Simulation summary

formula, symmetry, system, functional, remark, E_sol at the solubility limit [eV], volume change of the host lattice [Å³ per solute atom]
Ti3P-type Nb₃Si, -, dilute P impurity, r2SCAN, it replaces Si, -0.13, -2.3
Zn₂EuGe₂, "P4/nmm, No. 129", dilute Ni impurity, r2SCAN, it replaces Zn, -0.15, -10.1
PtZrGe, "Pnma, No. 62", dilute P impurity, r2SCAN, it replaces Ge, 0.29, -3.6
B2 FeCo, Pm-3m, dilute P solute, r2SCAN, it replaces Fe, 0.59, -1.8